First-principles data

We ran DFT-r2SCAN on NaEuPt6B2 in P6/mmm, no. 191 (remark: the magnetic order is undecided) and found that its net magnetic moment is 0.00 μB/formula unit.
We ran DFT-r2SCAN on Be7B2C3 in R3m, no. 160 and found that its net magnetic moment is 0.00 μB/formula unit.
When Ti2NbGeC2 in P63/mmc, no. 194 is calculated with DFT-PBEsol, the net magnetic moment is 0.00 μB/formula unit.
When LuMgTiH7 in C2/m, no. 12 is calculated with r2SCAN+rVV10 (remark: the magnetic order is undecided), the net magnetic moment is 0.35 μB/formula unit.
We ran r2SCAN+rVV10 on Yb2Pd2Cd in P4/mbm (remark: the magnetic order is undecided) and found that its net magnetic moment is 0.53 μB/formula unit.
We ran r2SCAN+rVV10 on cuprite dicopper oxide and found that its net magnetic moment is 0.00 μB/formula unit.
When zinc nitride (Zn3N2) in P6/mmm, no. 191 is calculated with DFT-r2SCAN, the net magnetic moment is 0.00 μB/formula unit.
When YCuOSe in P4mm, no. 99 is calculated with r2SCAN+rVV10, the net magnetic moment is 0.00 μB/formula unit.
We ran DFT-r2SCAN on LiCuAl in P-62m, no. 189 and found that its net magnetic moment is 0.00 μB/formula unit.
We ran DFT-r2SCAN on Mn4Os2TlTe2 in I4/mmm, no. 139 and found that its net magnetic moment is 0.00 μB/formula unit.
We ran DFT-r2SCAN on Hf3Ir2ZnSb4 in I-42d, no. 122 and found that its net magnetic moment is 0.00 μB/formula unit.
When HfCo3Ni2 in P6/mmm, no. 191 is calculated with DFT-PBE, the net magnetic moment is 4.33 μB/formula unit.
When YTi4Cu3O12 in Im-3 is calculated with DFT-PBE, the net magnetic moment is 2.00 μB/formula unit.
We ran DFT-r2SCAN on Rh6Ga5 in I4/mmm, no. 139 and found that its net magnetic moment is 0.00 μB/formula unit.
When Ni4TiSnO8 in F-43m, no. 216 is calculated with DFT-r2SCAN (remark: not the ground state), the net magnetic moment is 8.00 μB/formula unit.
We ran DFT-r2SCAN on K2CuMnS4 in Fddd and found that its net magnetic moment is 2.0 μB/formula unit.